{"formula": "K₄Pt₅I₆Cl₁₂", "sg": "P1̄, #2", "xc": "DFT-r2SCAN", "mass per unit volume [g/cc]": 4.46, "E_coh per atom [eV/atom]": 3.03}
{"formula": "Zn₄SeS₂Te", "sg": "I4̄, #82", "case": "biaxially strained by -1% in the (100) plane", "xc": "DFT-PBEsol", "static k value": 10}
{"formula": "KNiUS₃", "sg": "Cmcm, #63", "xc": "DFT-HSE06", "calculated Eg [eV]": 1.8}
{"formula": "PdCr₂Te₄", "sg": "Fd3̄m, #227", "xc": "r2SCAN+rVV10", "modulus of rigidity [GPa]": 13.0, "Young's modulus of elasticity [GPa]": 36.6, "lateral contraction ratio ν": 0.41, "mass per unit volume [g/cc]": 6.76, "bulk modulus [GPa]": 68.2, "A^U": 1.1}
{"formula": "chalcopyrite ZnSnP₂", "case": "(100) plane strained biaxially by +2.4%, remaining dimensions unchanged", "xc": "DFT-r2SCAN", "strain energy per atom [meV/atom]": 12.86, "average of the two in-plane principal stresses (tension taken as positive) [GPa]": 3.599}
{"formula": "HgBeSe₂", "sg": "I4̄2d, #122", "xc": "DFT-r2SCAN", "avg. Bader charge (Hg) [e]": 0.44, "avg. Bader charge (Be) [e]": 1.64, "avg. Bader charge (Se) [e]": -1.04}
{"formula": "ZrNiRhIr", "sg": "Pmmm, #47", "xc": "DFT-r2SCAN", "CIELAB lightness L*": 79, "color coordinate a*": -2, "CIE b*": -5, "C*ab": 6}
{"formula": "C22H42N4NiO6", "sg": "P-1", "xc": "r2SCAN+rVV10", "formation energy per atom [eV/atom]": -0.3}
{"formula": "Ru₂Al₃", "sg": "P3̄m1, #164", "xc": "DFT-r2SCAN", "volume per atom [Å³ per atom]": 15}
{"formula": "HfTi₃Si₂C₆", "sg": "P3m1, #156", "xc": "DFT (LDA)", "orientationally averaged effective hole mass (harmonic average) [m_0]": 1.497}
{"formula": "C₁₂H₁₂N₂Te₂", "sg": "P1̄, #2", "xc": "DFT (LDA)", "calculated Eg (direct) [eV]": 1.247}
{"formula": "Ba₂Pd₂SbAs", "sg": "P6̄m2, #187", "xc": "r2SCAN+rVV10", "bulk resistivity times mean free path along the axis where the product is largest [×10⁻¹⁶ Ω m²]": 184}
{"formula": "Li₅MoO₅", "sg": "C2/m, #12", "xc": "DFT-r2SCAN", "bulk modulus [GPa]": 111}
{"formula": "HfGeSi", "sg": "Cmcm", "xc": "DFT-r2SCAN", "modulus of rigidity [GPa]": 86.7, "Young's modulus of elasticity [GPa]": 212, "lateral contraction ratio ν": 0.22, "mass per unit volume [g/cc]": 9.07, "bulk modulus [GPa]": 124, "A^U": 0.29}
{"formula": "Y2Fe4SnGe3", "sg": "Amm2", "xc": "DFT-r2SCAN", "volume per atom [Å³ per atom]": 18}
{"formula": "Y₃Sc₂In₂N₇", "sg": "R3̄m, #166", "xc": "DFT-PBEsol", "volume per atom [Å³ per atom]": 13}
{"formula": "Ti₂NiRuSb₂", "sg": "I4̄2d, #122", "xc": "DFT-HSE06", "calculated Eg (direct) [eV]": 0.96, "bandgap calculated with spin–orbit coupling (SOC) [eV]": 0.75, "calculated direct band gap with SOC [eV]": 0.94}
{"formula": "amorphous Al57Y23Si20 oxynitride with 10% N", "xc": "r2SCAN+rVV10", "remark": "a learned potential made the glass", "mass density ρm [g/cc]": 3.565, "Young's modulus of elasticity [GPa]": 126.547, "average cation coordination number": 4.775, "mean nearest-neighbour bond distance [Å]": 1.945, "formation energy [eV/atom]": -3.118}
{"formula": "CuCoTeO₆", "sg": "Pc, #7", "xc": "r2SCAN+U", "effective electron mass at 4° to the ab-plane normal [m_0]": 3.1, "electron effective mass along a direction 4° from [100] [m_0]": 4.6, "electron effective mass along [010] [m_0]": 28}
{"formula": "Y₂GeO₅", "sg": "C2/c, #15", "case": "evaluated at temperature T = 300 K", "xc": "DFT-r2SCAN", "κL ∥ a (within one 100 nm grain) [W/mK]": 2.4, "b-axis lattice thermal conductivity of a single 100 nm grain [W/mK]": 2.7, "lattice thermal conductivity κL of an individual 100 nm crystallite along the c axis [W/mK]": 2.3}
{"formula": "(101̄2)-oriented Zr₂Ni₃Si surface", "sg": "P6₃/mmc, #194", "xc": "DFT-r2SCAN", "r2SCAN E_ads(H₂O, molecular) [eV]": -1.13}
{"formula": "Y2SiO4(CO3)", "sg": "P-1", "xc": "DFT-r2SCAN", "largest ωLO among the polar modes [1/cm]": 1548}
{"formula": "Na₂Yb₂B₂TeO₁₀", "sg": "P2₁/c, #14", "xc": "DFT-r2SCAN", "elastic constant C11 [GPa]": 180, "elastic constant C12 [GPa]": 86.2, "elastic constant C13 [GPa]": 63.8, "elastic constant C22 [GPa]": 193, "elastic constant C23 [GPa]": 65.8, "elastic constant C33 [GPa]": 205}
{"formula": "nickel(II) sulfide (022̄1) contact on SiC₂N₄ (110)", "xc": "r2SCAN+rVV10 with HSE06 band edges", "remark": "this method failed a lab check: a barrier's change between two metals on one substrate", "n-type SBH [eV]": 3.75, "p-type SBH [eV]": 1.81}